Simulation summary

| crystal | space group | theory | result |
|---|---|---|---|
| VGdO4 | I41/amd, tetragonal | B3LYP | unit cell volume (24 atoms) 337.9 Å³; volume per atom 14.08 Å³ |
| Mn2O3 | Immm | r²SCAN+U | unit cell volume 106.4 Å³; number of formula units Z 2 |
| LiRuF5 | C2/c | DFT-r2SCAN | unit cell volume 358.1 Å³; number of formula units Z 4 |
| TaTlS3 | Pnma, orthorhombic | r²SCAN+rVV10 | unit cell volume (Z = 4) 459.6 Å³ |
| ThZrCN4 | P-3m1, trigonal | DFT-r2SCAN | unit cell volume 204.0 Å³; number of formula units Z 2; volume per atom 14.57 Å³ |
| ordered CuMg0.5Zn0.5P2O7 | C2, monoclinic | DFT-HSE06 | unit cell volume (44 atoms) 478.1 Å³; volume per atom 10.87 Å³ |
| Sn2LiNaBr6 | R3, rhombohedral | PET-MAD-S 1.6 (machine-learned potential) | unit cell volume (hexagonal axes) 970.9 Å³; number of formula units Z 3 |
| InSc2YN | P4/mmm, tetragonal | DFT (LDA) | unit cell volume 90.78 Å³; number of atoms in the cell 5; volume per atom 18.16 Å³ |
| In2GaP2As | Cm, monoclinic | DFT-PBEsol | unit cell volume 585.8 Å³; number of atoms in the cell 24 |
| VSiGe | P3212, trigonal | DFT-PBEsol | unit cell volume 120.7 Å³; number of atoms in the cell 9 |
| ordered Si0.875Ge0.125 | P-43m, cubic | Tersoff (force field) | unit cell volume 162.7 Å³; number of atoms in the cell 8 |
| BiPbSbTe4 | I-4m2, tetragonal | GFN1-xTB (tight binding) | unit cell volume (Z = 2) 435.0 Å³ |
| RuNbP | F-43m, cubic | rSCAN | unit cell volume 196.2 Å³; number of formula units Z 4 |
| Pt4EuB | P6/mmm, hexagonal | DFT-r2SCAN | unit cell volume 197.8 Å³; number of formula units Z 2 |
| Ba2SiSe3S2 | Cm, monoclinic | DFT-r2SCAN | unit cell volume 475.0 Å³; number of atoms in the cell 16 |
| CoAuPO4 | Cmcm, orthorhombic | PBE+U | unit cell volume (28 atoms) 330.1 Å³ |
| BaAgZn2 | R-3m | DFT (LDA) | unit cell volume (hexagonal axes, 12 atoms) 283.0 Å³ |
| GeSi5 | Imm2 | PET-OMat-S (machine-learned potential) | unit cell volume 250.6 Å³; number of formula units Z 2 |
| ZrPtZn2 | Cmcm | SOGGA | unit cell volume (16 atoms) 255.4 Å³; volume per atom 15.96 Å³ |
| Ba2ScPt7As3 | I-4m2 | DFT-r2SCAN | unit cell volume 515.8 Å³; number of formula units Z 2 |
| ordered Sn0.2Ge0.4Si0.4 | Cm, monoclinic | GFN1-xTB (tight binding) | unit cell volume 492.7 Å³; number of atoms in the cell 20; volume per atom 24.63 Å³ |
| GaHg2AgSe3S | Cm, monoclinic | DFT-HSE06 | unit cell volume 421.7 Å³; number of atoms in the cell 16 |
| ZnSrSb2 | Pnma, orthorhombic | r²SCAN+rVV10 | unit cell volume (16 atoms) 441.6 Å³; volume per atom 27.60 Å³ |
| Ir2Co8Ni | C2/m | PET-OMat-S (machine-learned potential) | unit cell volume 255.4 Å³; number of atoms in the cell 22 |